Calculated properties

Crystal, Space group, Case, Functional, Remark, Volume per atom [Å³/atom]
orthorhombic Ir2TiWO8, No. 35, biaxially strained by +1% in the (100) plane, DFT-PBEsol, -, 11.0
tetragonal LiAuPd6, No. 123, -, r²SCAN+SOC, -, 14.9
tetragonal SnZn2Se4, No. 82, -, r²SCAN+rVV10, -, 25.1
trigonal Cu2LaSrSb2, No. 164, -, DFT (LDA), -, 23.9
B0.964Sb0.036N, P63/mmc, random alloy, r²SCAN+rVV10, "The cell didn't keep the structure that is given, since its atoms moved up to 1.2 Å from their sites, so its values are those of a distorted form", 9.7